Task: estimate the PET-MAD-S 1.6 (machine-learned potential) result for monoclinic HfO₂.
Answer: unit cell volume (12 atoms) 138.8 Å³ and volume per atom 11.57 Å³

Task: estimate the r²SCAN+rVV10 result for ScSb₃S₆ in P2₁/m.
Answer: unit cell volume 487.8 Å³ and number of atoms in the cell 20

Task: estimate the r²SCAN+rVV10 result for TiPd₂Te₃ in P2₁/m.
Answer: conventional cell volume 292.9 Å³ and number of formula units Z 2

Task: estimate the PET-OMat-S+D3(BJ) (machine-learned potential) result for C₄H₅NO₄S in P-1.
Answer: unit cell volume 309.1 Å³ and number of formula units Z 2

Task: estimate the GGA-PBEsol result for IrF₃ in R-3c.
Answer: unit cell volume (hexagonal axes, 24 atoms) 290.4 Å³ and volume per atom 12.10 Å³

Task: estimate the SevenNet-l3i5 (machine-learned potential) result for AlCo in Pnma.
Answer: unit cell volume 97.45 Å³ and number of formula units Z 4

Q: What does vdW-DF-cx give for SnLiN in P3m1?
A: The volume of the conventional unit cell (3 atoms) is 44.88 Å³.

Task: estimate the r²SCAN+SOC result for TaNbPd2 in P4mm.
Answer: unit-cell volume (4 atoms) 65.85 Å³